According to PBEsol, In2AlAs3 (Imm2) has a bulk modulus of 61 GPa.

According to Quantum ESPRESSO (PBE, charged gate), a 1.5% tensile-strained Br/Ge1Si2/methyl film doped with 1.7×10¹³ holes/cm² has a Stark shift of the gap of 101 meV and a capacitance-equivalent thickness of 1.37 nm.

According to r2SCAN, AgAl2Cu (P4mm, #99) (remark: doubtful) has a mean Fermi velocity of 9.209 10⁵ m/s.

At the r2SCAN level, SrPa2O6 (Cmmm) shows a density of 8.80 g/cm³, an energy above competing phases of 36 meV/atom and a cohesive energy of 7.32 eV/atom.

According to PBE+D3(BJ), a sheet of MnC2O6 (P21/c) (1 layer) has a largest spin moment on one atom of 2.892 μB.

At the a learned potential, at 300 K with vibrations, on a structure that the potential relaxed and DFT didn't level, As2Ni2Pr (P4/nmm, #129) shows a volume at 300 K with vibrations by a learned potential of 16.55 Å³ per atom.

According to r2SCAN, Hf2RuIr (Fm-3m) has a net magnetic moment of 0.17 μB per atom.

At the r2SCAN level, Ag3Hf2Lu2Ta (P4/mmm, #123) shows a net magnetic moment of 0.00 μB per atom.

At the HSE06 level, Cs2HgS2 (Ibam, #72) shows a theoretical least direct gap of 2.81 eV.

According to HSE06, Na2SO3 (P-3) has a net magnetic moment of 0.00 μB per atom.

At the r2SCAN level, anti-Th3P4-type La4Sb3 shows a bulk modulus of 58 GPa.

According to PBEsol, hexagonal niobium diboride (under biaxial strain of +2% in the (11-20) plane) has a lattice constant a of 3.135 Å, a lattice constant c of 3.353 Å, a density of 6.763 g/cm³, a mean distance to the nearest neighbour of 2.005 Å, a shortest distance from Nb to its first shell of neighbours of 2.448 Å and a longest distance from Nb to its first shell of neighbours of 2.477 Å. Experiment gives unstrained NbB2 (P6/mmm) a density of 6.9 g/cm³. Experiment gives unstrained NbB2 (hexagonal, P6/mmm) a = 3.085, c = 3.311 Å.